DFT results

Formula  Space group  System  Method  Result
Pt4Si  P4/nmm  -  r2SCAN+DMFT at 600 K with a fixed double counting  magnetic-ion PDOS normalized to the total DOS at the poorer DMFT gap edge (0 when the gap is absent or determined by a wide band) 0.00 %
CsCl-type ZnMn  -  -  r2SCAN+DMFT at 600 K with a fixed double counting  magnetic-ion PDOS normalized to the total DOS at the poorer DMFT gap edge (0 when the gap is absent or determined by a wide band) 0.00 %; DMFT lasting moment m averaged over the Mn sites 3.03 μ_B
Ti4C3O  R-3m  -  PBEsol+DMFT at 600 K with a fixed double counting  magnetic-ion PDOS normalized to the total DOS at the poorer DMFT gap edge (0 when the gap is absent or determined by a wide band) 0.00 %
IrV$_{6}$Si  Pm$\bar{3}$, #200  -  r2SCAN+DMFT at 600 K with a fixed double counting  magnetic-ion PDOS normalized to the total DOS at the poorer DMFT gap edge (0 when the gap is absent or determined by a wide band) 0.00 %
SrV2O5  Pmmn  -  r2SCAN+DMFT at 600 K  magnetic-ion PDOS normalized to the total DOS at the poorer DMFT gap edge (0 when the gap is absent or determined by a wide band) 84 %
PdNiCo$_{6}$  Fm$\bar{3}$m, #225  double counting: fixed, bands: pbesol, kelvin: 600  PBEsol+DMFT at 600 K with a fixed double counting  magnetic-ion PDOS normalized to the total DOS at the poorer DMFT gap edge (0 when the gap is absent or determined by a wide band) 0.00 %; DMFT lasting moment m averaged over the Co sites 1.05 μ_B
Al$_{4}$Fe$_{3}$Mn  P4/mmm, #123  -  PBEsol+DMFT at 600 K with a fixed double counting  magnetic-ion PDOS normalized to the total DOS at the poorer DMFT gap edge (0 when the gap is absent or determined by a wide band) 0.00 %
AlFe$_{3}$Mn$_{2}$  Cmmm, #65  double counting: fixed, bands: pbesol, kelvin: 600  PBEsol+DMFT at 600 K with a fixed double counting  magnetic-ion PDOS normalized to the total DOS at the poorer DMFT gap edge (0 when the gap is absent or determined by a wide band) 0.00 %
W$_{7}$Ti  Im$\bar{3}$m, #229  -  PBEsol+DMFT at 600 K with a fixed double counting  magnetic-ion PDOS normalized to the total DOS at the poorer DMFT gap edge (0 when the gap is absent or determined by a wide band) 0.00 %
Cu3Ni4ZrO12  Im-3  u: 8.0, double counting: following, bands: r2scan, kelvin: 600  r2SCAN+DMFT at 600 K with U = 8 eV  magnetic-ion PDOS normalized to the total DOS at the poorer DMFT gap edge (0 when the gap is absent or determined by a wide band) 0.00 %
Co$_{3}$FeB$_{4}$  Pm, #6  -  r2SCAN+DMFT at 600 K with a fixed double counting  magnetic-ion PDOS normalized to the total DOS at the poorer DMFT gap edge (0 when the gap is absent or determined by a wide band) 0.00 %
Co2ZnGe  Fm-3m  double counting: fixed, kelvin: 600  PBEsol+DMFT at 600 K with a fixed double counting  magnetic-ion PDOS normalized to the total DOS at the poorer DMFT gap edge (0 when the gap is absent or determined by a wide band) 0.00 %